{"compound": "RhNi2Te6", "space_group": "No. 162", "system": "(0001) surface, 3 Te termination above Ni2Rh", "method": "r²SCAN+rVV10", "shift of the outer Te atoms toward the vacuum, relative to the slab midplane [Å]": 0.05}
{"compound": "Bi2PdRhSr", "space_group": "No. 11", "system": "(010) surface, Bi2PdRhSr termination above Bi2PdRhSr", "method": "r²SCAN+rVV10", "shift of the outer Sr atoms toward the vacuum, relative to the slab midplane [Å]": -0.19, "shift of the outer Rh atoms toward the vacuum, relative to the slab midplane [Å]": -0.40, "shift of the outer Pd atoms toward the vacuum, relative to the slab midplane [Å]": -0.18, "shift of the outer Bi atoms toward the vacuum, relative to the slab midplane [Å]": 0.24}
{"compound": "CoNa6S4", "space_group": "No. 186", "system": "(10-10) surface, Na termination above 2 Na", "method": "DFT-r2SCAN", "shift of the outer Na atoms toward the vacuum, relative to the slab midplane [Å]": -0.24}
{"compound": "SrLiN", "space_group": "No. 131", "system": "(100) surface, half a layer of Sr2N termination above Li2N", "method": "DFT-r2SCAN", "shift of the outer Sr atoms toward the vacuum, relative to the slab midplane [Å]": -0.10, "shift of the outer N atoms toward the vacuum, relative to the slab midplane [Å]": -0.27}
{"compound": "BiMnO3", "space_group": "C2/c", "system": "(111) surface, ending in O (out of BiO) over half a plane of O, Bi (out of BiO) and Bi", "method": "DFT-r2SCAN", "shift of the outer O atoms toward the vacuum, relative to the slab midplane [Å]": -0.10}
{"compound": "AlBa3O", "space_group": "No. 221", "system": "(110) surface, half a layer of Ba termination above BaAlO", "method": "r²SCAN+rVV10", "shift of the outer Ba atoms toward the vacuum, relative to the slab midplane [Å]": -0.38}
{"compound": "Ga3Rh", "space_group": "No. 136", "system": "(111) surface, half a layer of Ga termination above Ga", "method": "DFT-r2SCAN", "shift of the outer Ga atoms toward the vacuum, relative to the slab midplane [Å]": -0.41}
{"compound": "CuMg2P2O8", "space_group": "No. 2", "system": "(011) surface, Mg termination above O", "method": "DFT-r2SCAN", "shift of the outer Mg atoms toward the vacuum, relative to the slab midplane [Å]": -0.72}
{"compound": "K3Os(SO2)(CN)4·H2O", "space_group": "No. 2", "system": "(010) surface, H termination above OH (out of ONH), N (out of ONH) and KC", "method": "r²SCAN+rVV10", "shift of the outer H atoms toward the vacuum, relative to the slab midplane [Å]": -0.45}
{"compound": "MoZrN2", "space_group": "No. 62", "system": "(101) surface, Zr termination above N", "method": "DFT-r2SCAN", "shift of the outer Zr atoms toward the vacuum, relative to the slab midplane [Å]": -0.30}
{"compound": "NiMg2O3", "space_group": "No. 12", "system": "(131) surface, NiMg2O3 termination above NiMg2O3", "method": "r²SCAN+U", "shift of the outer O atoms toward the vacuum, relative to the slab midplane [Å]": 0.02, "shift of the outer Mg atoms toward the vacuum, relative to the slab midplane [Å]": -0.02, "shift of the outer Ni atoms toward the vacuum, relative to the slab midplane [Å]": -0.04}
{"compound": "InPt2Pu2", "space_group": "No. 127", "system": "(110) surface, half a layer of In termination above Pu", "method": "DFT-r2SCAN", "shift of the outer In atoms toward the vacuum, relative to the slab midplane [Å]": -0.10}